First-principles data

VNb3Mo3Al in R3 was studied in MACE-MPA-0 (machine-learned potential), where its formation energy equals -0.1 eV per atom.
Ca2PbCuF8 in P-1 was studied in r2SCAN+U, where its formation energy equals -3.2 eV per atom.
Within r²SCAN, Sc2InIO8 in Cmmm is found to have a formation energy of -2.1 eV per atom.
Within r²SCAN, AuSn3P2 in I4/mmm is found to have a formation energy of 0.0 eV per atom.
CoCu3 in P-6m2 was studied in r²SCAN, where its formation energy equals 0.1 eV per atom.
Within revPBE+D3, NaOsO3 in Pnma is found to have a formation energy of -1.2 eV per atom.
Within r2SCAN+U+rVV10, Co2O3 in I-4m2 is found to have a formation energy of -0.9 eV per atom.
C22H25Br2NO2S2Ge in P-1 was studied in GGA-PBEsol (remark: doubtful: it includes the strain energy of another functional's geometry), where its formation energy equals -0.1 eV per atom.
T′-Sm2CuO4 in I4/mmm was studied in r2SCAN+U, where its formation energy equals -3.0 eV per atom.
Within SOGGA11, V2Fe in P-3m1 is found to have a formation energy of -0.1 eV per atom.
Within r²SCAN, Y5Au2Bi in I4/mcm is found to have a formation energy of -0.8 eV per atom.
Within HSE, In2Ga2B4AsP7 in P1 (P1 ordering, 32% unlike pairs) (remark: doubtful: a label or description may not fit the structure that was computed) is found to have a formation energy of -0.2 eV per atom.